First-principles data

Sr$_3$Pd$_2$Cu (Pnma), (001) slab | DFT (r2SCAN) | specific surface energy 0.60 J/m²